DFT results

| crystal | symmetry | theory | result |
|---|---|---|---|
| ordered K₁.₅Na₀.₅ZnGe | #6 | r²SCAN | closest Zn–Ge contact distance 2.40 Å; closest Na–Ge contact distance 3.24 Å; closest K–Ge contact distance 3.42 Å; K–K nearest-neighbor distance 3.46 Å; closest K–Na contact distance 3.48 Å |
| MnGeO | Cm | r²SCAN | closest Mn–O contact distance 1.90 Å; closest Ge–O contact distance 1.93 Å; Ge–Ge nearest-neighbor distance 2.62 Å |
| Ba₂TiSe₂S₂ | #139 | r2SCAN+rVV10 | closest Ti–S contact distance 2.39 Å; closest Ti–Se contact distance 2.62 Å; closest Ba–Se contact distance 3.25 Å |
| K₂Br₃F₆ | #15 | r²SCAN | closest Br–F contact distance 1.93 Å; closest K–F contact distance 2.62 Å |
| Zr₃Zn₄Sn₂ | #12 | r²SCAN | Zn–Zn nearest-neighbor distance 2.41 Å; closest Zn–Sn contact distance 2.64 Å; closest Zr–Zn contact distance 2.86 Å |
| La₃Pd₈Au | #160 | r²SCAN | Pd–Pd nearest-neighbor distance 2.70 Å; closest La–Pd contact distance 3.01 Å; closest Pd–Au contact distance 3.04 Å |
| Ru₂GeSb | #26 | r²SCAN | closest Ru–Ge contact distance 2.41 Å; closest Ru–Sb contact distance 2.61 Å |
| Ba₂BiPuO₆ | #12 | r²SCAN | closest Pu–O contact distance 2.14 Å; closest Bi–O contact distance 2.33 Å; closest Ba–O contact distance 2.68 Å |
| Ca₆PdSb₂ | #189 | r2SCAN+rVV10 | closest Ca–Pd contact distance 3.03 Å; closest Ca–Sb contact distance 3.19 Å |
| Sr₃SiH₂ | #63 | r2SCAN+rVV10 | closest Sr–H contact distance 2.39 Å; closest Sr–Si contact distance 3.37 Å |
| Sc₂AlGe₂ | #127 | r²SCAN | Ge–Ge nearest-neighbor distance 2.49 Å; closest Al–Ge contact distance 2.63 Å; closest Sc–Ge contact distance 2.73 Å |
| YCoC2 | Amm2 | r²SCAN | C–C nearest-neighbor distance 1.38 Å; closest Co–C contact distance 1.92 Å; closest Y–C contact distance 2.63 Å |